First-principles data

We ran r2SCAN+rVV10 on SrLa5Se8 (I-4) and found that its cell volume (28 atoms) is 750.4 Å³.
When ZrFeSi (P4/nmm, tetragonal) is calculated with r2SCAN+rVV10, the volume of the unit cell is 91.22 Å³, the number of atoms in the cell is 6 and the volume per atom is 15.20 Å³.
We ran DFT (PBEsol) on MgTiGa2 (P4/mmm, tetragonal) and found that its cell volume V (4 atoms) is 63.76 Å³.
When Rb2CO3 (P21/c, monoclinic) is calculated with r2SCAN+D3, the conventional cell volume (Z = 4) is 418.3 Å³ and the volume per atom is 17.43 Å³.
We ran DFT (r2SCAN) on YNbCo2Sb2 (P-4m2) and found that its unit cell volume is 113.6 Å³ and its number of formula units Z is 1.
We ran r2SCAN+U+rVV10 on LiCr5Si8O24 (P-1, triclinic) and found that its unit cell volume (76 atoms) is 868.7 Å³.
When NiZnSi (Pnma, orthorhombic) is calculated with DFT (r2SCAN), the conventional cell volume is 150.5 Å³, the number of formula units Z is 4 and the volume per atom is 12.54 Å³.
We ran DFT (r2SCAN) on MgZnS2 (Pmc21, orthorhombic) and found that its unit cell volume is 169.0 Å³ and its number of formula units Z is 2.
When vacancy-ordered double perovskite Cs2TeBr6 (Fm-3m) is calculated with DFT (r2SCAN), the cell volume V (36 atoms) is 1352 Å³.
We ran MACE-MPA-0 (machine-learned potential) on PrOF (P4/nmm, tetragonal) and found that its unit cell volume (Z = 2) is 82.53 Å³.
When K2Os3O8 (C2/m, monoclinic) is calculated with r2SCAN+rVV10, the unit-cell volume is 370.2 Å³, the number of formula units Z is 2 and the volume per atom is 14.24 Å³.
When Hg4Zn4Se7S (P1) is calculated with DFT-LDA, the unit-cell volume is 388.5 Å³ and the number of atoms in the cell is 16.